DFT results

r2SCAN run on AlO₃Rb₃ (C2/m) finished: elastic stiffness C44 = 14.9 GPa, elastic stiffness C55 = 27.8 GPa, elastic stiffness C66 = 10.6 GPa, elastic stiffness C15 = -2.6 GPa, elastic stiffness C25 = -0.9 GPa, elastic stiffness C35 = 5.4 GPa